With HSE06, we obtain for Yb2O2S (P-3m1) a computed band-gap energy of 3.11 eV.